Calculated properties

compound; symmetry; system; functional; remark; result
NiIr; R-3m; -; r²SCAN; -; enthalpy of formation 0.02 eV atom⁻¹
Dy2Mn2BeB7; Pmc2_1; double counting: fixed, bands: r2scan, kelvin: 600; r2SCAN+DMFT at 600 K with a fixed double counting, paramagnetic, with an assumed rate for phonons; -; DMFT-calculated specific electrical resistance at 600 K 314 micro-ohm cm
TiMo3S4Te4; P3m1; -; r2SCAN+D3(BJ); -; frequency of the lowest Γ-point optical mode (negative values denote imaginary frequencies) 16.14 cm-1
K3AgPu2Se6; C2/m; -; r2SCAN+rVV10; -; "potassium 3p occupation number per atom 6.0; K 3p-band center vs. VBM (occupied states) -13.43 eV; silver 4d occupation number per atom 9.9; Ag 4d-band center vs. VBM (occupied states) -2.83 eV; plutonium 6d occupation number per atom 2.4; plutonium 5f occupation number per atom 5.1"
HfIrGa; Pnma; -; r²SCAN; -; "zz component of the Hf electric-field-gradient tensor in its principal axis system 9.88 ×10²¹ V/m²; asymmetry parameter η of the Hf EFG tensor 0.26; magnitude of the Hf quadrupole coupling constant 805 MHz; maximum hafnium nuclear quadrupole resonance (NQR) frequency 171 MHz; zz component of the Ga electric-field-gradient tensor in its principal axis system 5.38 ×10²¹ V/m²; asymmetry parameter η of the Ga EFG tensor 0.87"
Y4Rh9Ge5; R-3m; -; r²SCAN; -; N(E_F) 0.47 per eV per atom
TaS2Br; Cmcm; -; r2SCAN+rVV10; -; "energy of exfoliation 21.4 meV Å⁻²; exfoliation energy 70 meV per atom; single-layer ionization energy (IE) 5.64 eV; monolayer electron affinity 4.54 eV"
InGa5Sb6; P-4m2; -; GGA-PBEsol; -; "frequency of the lowest Γ-point optical mode (negative values denote imaginary frequencies) 34.34 cm-1; average lattice thermal conductivity at 300 K 13.53 W m-1 K-1; lattice contribution to the thermal conductivity normal to the c axis at 300 K 14.97 W m-1 K-1; phonon thermal conductivity along the c-axis at 300 K 10.65 W m-1 K-1; Tr(κ_L)/3 at 300 K with zero isotopic mass variance 13.70 W m-1 K-1"
SmCoIn5(001) surface; P4/mmm; terminated by 2 In, with Co beneath and, on the other side, SmIn-terminated, with 2 In beneath; r²SCAN; -; "γ_avg 0.91 J/m^2; mean tensile surface stress averaged over in-plane directions 1.5 N/m"
ScSb3S6; P21/m; -; r2SCAN + SOC; The undoped crystal's own electrons and holes change the coefficient by 10 μV/K or more up to 10¹⁸ per cm³ at 900 K, and the second set's often at heavier doping and lower temperature too. Those values hang on the gap, and on giving electrons and holes the same relaxation time. r2SCAN usually makes a gap too narrow. HSE06 gives these bands a gap of 1.38 eV; "σ/τ in the direction of maximum conductivity at zero doping and T = 600 K 0.00071 ×10¹⁸ per Ω m s; σ/τ in the direction of maximum conductivity at zero doping and T = 900 K 0.024 ×10¹⁸ per Ω m s; undoped electrical conductivity over relaxation time along the second principal axis at 600 K 0.00066 ×10¹⁸ per Ω m s; undoped electrical conductivity over relaxation time along the second principal axis at 900 K 0.024 ×10¹⁸ per Ω m s; electrical conductivity divided by relaxation time (undoped, third-best conducting axis, 600 K) 0.00024 ×10¹⁸ per Ω m s; electrical conductivity divided by relaxation time (undoped, third-best conducting axis, 900 K) 0.0082 ×10¹⁸ per Ω m s"
Ag2Cu2TeO6(001) surface; C2/m; terminated by a half-occupied layer of Ag, with 2 O beneath; r²SCAN; -; surface relaxation Δz of the outer Ag atoms (relative to the slab center, outward positive) -0.70 angstrom
Ba6AuP2; C2/m; -; r2SCAN+rVV10; -; DOS(E_F) (with SOC) 0.46 per eV per atom
CaMg2Ni9; R-3m; -; r2SCAN+DMFT at 600 K with a fixed double counting; -; magnetic-ion share of the DMFT DOS at the gap edge where that share is smaller (0 if gapless or if a wide band sets the gap) 0.00 %
thiogallate-type CdAl2S4; -; -; HSE; -; "ε_∞ 4.55; refractive index n 2.13; optical birefringence 0.026; sub-gap reflectivity R 0.131; electronic polarizability volume 20.6 Å³ per formula unit"
ε-W2C; -; -; PBEsol + SOC; -; "(1/ρ)(dρ/dT) at 300 K 0.38 % per K; ρ(77 K) 8.4 micro-ohm cm; ρ_wire (8 nm, 300 K, best of three axes) 59 micro-ohm cm; electronic mean free path λ at T = 300 K weighted by contribution to the current 2.4 nm; Drude scattering time τ at 300 K 4.9 fs; electronic thermal conductivity LσT at 300 K (Wiedemann–Franz) 15 W m-1 K-1"
film of monoclinic LaVO4 (011) on tetragonal GeO2 (101); -; -; r2SCAN+rVV10; -; "work of interfacial separation 1.05 J/m^2; d_min (film–substrate) 1.84 angstrom; interface dipole Δ -0.90 eV"
Mn4ZnGa3; P4/mmm; -; r²SCAN; -; enthalpy of formation -0.20 eV atom⁻¹
Ba6Bi4O; P4/mnc; -; r2SCAN+rVV10; -; "11 component of the elastic stiffness tensor in Voigt notation 52.4 GPa; 12 component of the elastic stiffness tensor in Voigt notation 18.4 GPa; 13 component of the elastic stiffness tensor in Voigt notation 15.2 GPa; 33 component of the elastic stiffness tensor in Voigt notation 55.3 GPa; 44 component of the elastic stiffness tensor in Voigt notation 18.5 GPa; 66 component of the elastic stiffness tensor in Voigt notation 23.0 GPa"
Mg2NiAl3; P6_3/mmc; Ca_Mg, 25% Ca doping; MS-B86bl; -; near-Fermi-level density of states (DOS, window half-width ≈ 0.4 eV) 0.345 states/eV per atom
CaPtAl2; R3m; -; r²SCAN; -; "DOS(E_F) (with SOC) 0.39 per eV per atom; E_coh with spin-orbit coupling 4.45 eV atom⁻¹"
FeS6F2; P-1; -; r2SCAN+rVV10; -; enthalpy of formation -0.63 eV atom⁻¹
ordered Cr2Al0.5In0.5B2; C2/m; -; SevenNet-l3i5 (machine-learned potential); -; "transverse elastic wave velocity in the polycrystal 3.702 km s⁻¹; Debye temperature from elastic wave velocities 565.2 K"
Zn2GeSiAs4; I-4; -; r²SCAN; -; "ε_∞ 12.1; ε_ion 1.63; refractive index n 3.48; optical birefringence 0.043; sub-gap reflectivity R 0.307; electronic polarizability volume 33.1 Å³ per formula unit"
Ba2Zn3AlGe4; P-4m2; -; r²SCAN; -; "nearest-neighbour bond length d(Zn–Ge) 2.60 angstrom; nearest-neighbour bond length d(Al–Ge) 2.66 angstrom; nearest-neighbour bond length d(Ba–Zn) 3.45 angstrom"
amorphous Al74Si18Y8 oxide; -; -; r2SCAN+rVV10; a learned potential made the glass; "harmonic specific heat at 500 K 0.926 J/(g K); harmonic specific heat at 600 K 0.977 J/(g K)"
Li2PbUSe4; P2/m; -; r2SCAN shifted to the HSE06 gap; -; "n_∞ 2.67; ε_∞ 7.11; n at 589 nm 2.95; optical birefringence (λ → ∞) 0.192; double refraction for 589 nm light 0.451; absorption threshold for vertical transitions at α = 1 μm⁻¹ 1.96 eV"
Si0.58Al0.23Mg0.19O1.69 glass; -; -; r²SCAN; a learned potential made the glass; formation energy per atom -2.956 eV atom⁻¹
Zn2InGa9; I41/amd; -; r²SCAN; -; "spectral width of the hyperbolic regime 0.00 eV; interband ε_2 averaged over 800–2500 nm 129"
BaMgCoF7; P2_1/c; -; r2SCAN+U; -; enthalpy of formation -3.31 eV atom⁻¹
GaIrO4; P2_1/c; -; r²SCAN; -; theoretical E_g^SOC 0.00 eV
ordered AlSb0.25As0.75; P-43m; temp. 600 K; r2SCAN+rVV10; -; "phonon frequency below which 50% of the heat is carried 62 cm-1; phonon frequency below which 90% of the heat is carried 115 cm-1"
GaB2As2Sb; Imm2; (100) surface, 7.1 Å film; r²SCAN; -; "mean nearest-neighbour distance 2.157 angstrom; vertical distance between the film's topmost and bottommost nuclei 6.232 angstrom; shortest interatomic distance d_min 2.031 angstrom"